First-principles data

TaVO5 (tantalum vanadium oxide) [I4mm] | SevenNet-0 (machine-learned potential) | unit cell volume: 246.7 Å³ | number of formula units Z: 2
SrReH9 (strontium rhenium hydride) [P6_3/mmc] | PET-OMat-S+D3(BJ) (machine-learned potential) | cell volume V: 194.5 Å³ | number of formula units Z: 2
La-Sn-Pb compound LaSnPb2 [P4/mmm] | PBE+D3(BJ) | unit-cell volume: 113.9 Å³ | number of formula units Z: 1
Ta-Au compound Ta3Au [Cmmm] | r²SCAN | unit cell volume (8 atoms): 141.5 Å³
CsCoAuAs (cesium cobalt gold arsenide) [P4/nmm] | r²SCAN | conventional cell volume (Z = 2): 200.3 Å³ | volume per atom: 25.04 Å³
Ti-Pd-Pt-In compound TiPdPtIn [F-43m] | HSE | unit cell volume (16 atoms): 262.9 Å³
KCeCuTe4 (potassium cerium copper telluride) [P4/nmm] | r2SCAN+rVV10 | volume of the conventional unit cell: 413.3 Å³ | number of formula units Z: 2
SrCa [P4/mmm] | GGA-PBE | conventional cell volume: 96.54 Å³ | number of atoms in the cell: 2
monoclinic CrS | r²SCAN | cell volume (Z = 4): 133.7 Å³
AlInN2 [P4/mmm] | GGA-PBEsol | conventional cell volume: 43.72 Å³ | number of formula units Z: 1
Ta-Pt-Ga compound TaPt6Ga [P4/mmm] | HSE | volume of the conventional unit cell (Z = 1): 121.9 Å³
GaAl3N3Sb [Cm] | HSE | unit cell volume: 246.5 Å³ | number of atoms in the cell: 16